Ba2O6WY (R-3m) by r2SCAN+U => AFM ordering temperature (TN) 11 K, T_MFA 16 K, Weiss temperature -2.6 K, total magnon bandwidth W_mag 12 meV, fastest spin-wave speed 5.1 km/s, magnon velocity (minimum) 2.7 km/s
orthorhombic antimony selenide (Pnma), -3% biaxial strain in the (100) plane, other dimensions held by rVV10 => calculated direct band gap 0.743 eV [observed: unstrained Sb2Se3 (orthorhombic, Pnma): smallest direct gap 1.17 eV (298 K)]
CoSi2(111) grown on Pd7Se2(100), lattice match 4 by r2SCAN+rVV10 => W_sep 3.31 J m⁻², minimum interfacial distance 2.27 Å, Φ(CoSi2) − Φ(Pd7Se2) -0.0192 eV
Bi3NpRb3S8 (R-3m) by r2SCAN+rVV10 => largest on-site spin moment (sphere-integrated) 2.95 Bohr magnetons
tin selenide (Fmm2) by r2SCAN+rVV10 => real part of the relative permittivity at 633 nm 20, ε2 at 633 nm 26
C4FeK2O4 (Fddd) by HSE06 => calculated band gap Eg 4.64 eV
AsIrLa (I41md), +1% biaxial strain in the (100) plane by r2SCAN => minimum optical phonon frequency ω_min at the Γ point (imaginary modes negative) 58.89 1/cm
BiMg2O6Zr (R3) by r2SCAN and HSE06 => stiffness matrix element C11 261 GPa, stiffness matrix element C12 111 GPa, stiffness matrix element C13 78.6 GPa, stiffness matrix element C33 191 GPa, stiffness matrix element C44 77.0 GPa, stiffness matrix element C14 2.2 GPa
Cu2Se4ZnZr (I-4) by PET-OMAD-S (machine-learned potential) => C44 18.58 GPa, Hill-averaged Poisson ratio 0.396, longitudinal wave velocity of the polycrystalline aggregate 3.961 km/s, polycrystalline transverse sound velocity 1.644 km/s, elastic-constant Debye temperature TD 196.2 K
BrCl5Zr2 (Amm2) by r2SCAN+rVV10 => electron effective mass for density of states calculations 4.6 m_0, effective density of states at the conduction band edge at 300 K 2.4e+20 per cm³, energy separation to the next conduction band 0.09 eV, effective mass of a hole (m*h) 0.29 m_0, valence-band density-of-states effective mass 4.8 m_0, effective density of states in the valence band at 300 K 2.6e+20 per cm³
Fm-3m SrSe(100) on I-42d CuGaS2(110) by r2SCAN+rVV10 => W_sep 0.463 J m⁻², minimum interfacial distance 2.52 Å, interfacial dipole energy -1.60 eV
potassium azide (R-3m) by evGW0@r2SCAN => calculated band gap Eg 7.42 eV